Computed values

DFT (LDA) gives ScNiSb (F-43m) (on the lattice of LuNiSb) (remark: doubtful: the gap is so narrow that the bands may be inverted) a directional harmonic mean hole mass ⟨1/m_h*⟩⁻¹ of 0.342 m_e.
DFT-PBEsol gives NaBaZrBiO6 (F-43m) (+0.5% biaxial strain in the (001) plane) (remark: doubtful) a directional harmonic mean hole mass ⟨1/m_h*⟩⁻¹ of 1.452 m_e.
mBJ predicts that rock-salt BaTe (Fm-3m) (-2% biaxial strain in the (110) plane) has a directional harmonic mean hole mass ⟨1/m_h*⟩⁻¹ of 0.462 m_e.
DFT-PBEsol predicts that hafnium germanate (Cmmm) has a directional harmonic mean hole mass ⟨1/m_h*⟩⁻¹ of 1.652 m_e.
PBEsol+D3(BJ) predicts that c-boron monophosphide (+1.2% equibiaxial strain in (001)) has a directional harmonic mean hole mass ⟨1/m_h*⟩⁻¹ of 0.268 m_e, a strain energy E_s of 3.865 meV/atom and an average in-plane normal stress (+ tensile, − compressive) of 4.597 GPa.
WC predicts that cubic boron nitride (-0.5% equibiaxial strain in (111)) has a directional harmonic mean hole mass ⟨1/m_h*⟩⁻¹ of 0.523 m_e.
revPBE gives Sn3Si5 (P-43m) a directional harmonic mean hole mass ⟨1/m_h*⟩⁻¹ of 0.157 m_e.
DFT (r2SCAN) predicts that Mg2PbGeO4 (Cm) (remark: doubtful) has a directional harmonic mean hole mass ⟨1/m_h*⟩⁻¹ of 1.506 m_e.
DFT-PBEsol predicts that CdZnSi2O6 (R3) (+2% uniaxial strain along [1-100]) (remark: doubtful) has a directional harmonic mean hole mass ⟨1/m_h*⟩⁻¹ of 2.081 m_e.
DFT-PBEsol gives SnZrSe4 (I-4) (remark: doubtful) a directional harmonic mean hole mass ⟨1/m_h*⟩⁻¹ of 0.648 m_e.
DFT (LDA) gives Pb2Cs2Cl3Br3 (Cm) (-0.8% equibiaxial strain in (100)) a directional harmonic mean hole mass ⟨1/m_h*⟩⁻¹ of 0.170 m_e, a strain energy E_s of 0.544 meV/atom and an average in-plane normal stress (+ tensile, − compressive) of -0.257 GPa.
DFT-PBE predicts that AlBNP (P3m1) has a directional harmonic mean hole mass ⟨1/m_h*⟩⁻¹ of 0.396 m_e.
DFT-PBEsol gives Zn6S2Se3Te (Cm) (uniaxial [010] strain of -3.6%) (remark: doubtful) a directional harmonic mean hole mass ⟨1/m_h*⟩⁻¹ of 0.443 m_e.
rev-vdW-DF2 predicts that NaTaN2 (R-3m) (-2.4% biaxial strain in the (11-20) plane) has a directional harmonic mean hole mass ⟨1/m_h*⟩⁻¹ of 0.374 m_e.
optB88-vdW gives a 2D slab of HfSSe (P2_1/m) (3-layer-thick film) a directional harmonic mean hole mass ⟨1/m_h*⟩⁻¹ of 0.209 m_e.
DFT (LDA) gives W2Ba3O9 (R-3c) a directional harmonic mean hole mass ⟨1/m_h*⟩⁻¹ of 3.284 m_e.
DFT-PBEsol gives HfSiC2 (R3m) (with the lattice vectors of TiSiC2) a directional harmonic mean hole mass ⟨1/m_h*⟩⁻¹ of 0.995 m_e.
DFT-PBE gives hexagonal cadmium(II) sulfide a directional harmonic mean hole mass ⟨1/m_h*⟩⁻¹ of 0.341 m_e. Measurements on it find a hole mass of 0.8 m_e (density-of-states).
DFT-PBEsol gives beta-lithium gallium oxide (uniaxial [010] strain of -0.5%) a directional harmonic mean hole mass ⟨1/m_h*⟩⁻¹ of 1.066 m_e, a strain energy E_s of 0.125 meV/atom and a uniaxial tensile stress (negative in compression) of -0.518 GPa.
DFT (r2SCAN) predicts that BaSb2O6 (P-31m) (remark: doubtful) has a directional harmonic mean hole mass ⟨1/m_h*⟩⁻¹ of 2.427 m_e.
DFT-PBEsol gives Ta3NbN4O4 (Cm) (remark: doubtful) a directional harmonic mean hole mass ⟨1/m_h*⟩⁻¹ of 1.077 m_e.
revPBE+D3(BJ) gives sphalerite-type cadmium(II) telluride (uniaxial [111] strain of -3%) a directional harmonic mean hole mass ⟨1/m_h*⟩⁻¹ of 0.197 m_e. Measurements on unstrained CdTe (zincblende, F-43m) find a hole mass of 0.63 m_e (300 K).
PBEsol+U gives ZnHgMgTe3 (Imm2) (uniaxial [010] strain of +1%) a directional harmonic mean hole mass ⟨1/m_h*⟩⁻¹ of 0.171 m_e.
PBE+D3(BJ) predicts that w-aluminium nitride (+0.5% equibiaxial strain in (10-10)) has a directional harmonic mean hole mass ⟨1/m_h*⟩⁻¹ of 0.663 m_e, a strain energy E_s of 0.642 meV/atom and an average in-plane normal stress (+ tensile, − compressive) of 1.970 GPa.
DFT-PBEsol predicts that zincblende hafnium monocarbide (remark: doubtful: the gap is so narrow that the bands may be inverted) has a directional harmonic mean hole mass ⟨1/m_h*⟩⁻¹ of 0.726 m_e.
DFT-PBEsol predicts that SnHfO4 (R-3m) has a directional harmonic mean hole mass ⟨1/m_h*⟩⁻¹ of 1.106 m_e.
DFT-PBEsol predicts that GaBPSb (P3m1) has a directional harmonic mean hole mass ⟨1/m_h*⟩⁻¹ of 0.235 m_e, a G_Hill of 65.49 GPa, a Hill Young's modulus E_H of 158.8 GPa, a C11 of 193.2 GPa and a C12 of 48.93 GPa.
DFT-PBEsol gives rocksalt caesium hydride (Fm-3m) a directional harmonic mean hole mass ⟨1/m_h*⟩⁻¹ of 0.615 m_e, a G_Hill of 7.52 GPa, a Hill Young's modulus E_H of 18.11 GPa, a C11 of 26.45 GPa, a C12 of 2.09 GPa and a C44 of 5.39 GPa.
DFT (LDA) predicts that Li7NaSe4 (P-43m) has a directional harmonic mean hole mass ⟨1/m_h*⟩⁻¹ of 0.609 m_e, a largest normal-mode wavenumber at the simulation cell's Brillouin-zone center of 467.6 cm⁻¹ and a Li2Se–Na2Se mixing energy (Fm-3m endmembers as reference) of 22.39 meV/atom.
GLLB-SC predicts that InGa2AlP4 (P-4m2) has a directional harmonic mean hole mass ⟨1/m_h*⟩⁻¹ of 0.278 m_e.
LDA (VWN) gives ZnBeS2 (P3m1) (uniaxial [0001] strain of +1%) a directional harmonic mean hole mass ⟨1/m_h*⟩⁻¹ of 0.530 m_e.
PBE+SOC predicts that zinc(II) sulfide (F-43m) (with the lattice vectors of ZnSe) has a directional harmonic mean hole mass ⟨1/m_h*⟩⁻¹ of 0.334 m_e. Experimentally, unstrained ZnS (zincblende, F-43m) has a hole mass of 0.59 m_e (300 K).